ilmenite-type LiNbO3 [R-3], F on O's site by r2SCAN with HSE06 band edges → number of unpaired electrons per defect of charge +1 0.00, number of unpaired electrons per defect of charge 0 1, number of unpaired electrons per defect of charge -1 0.00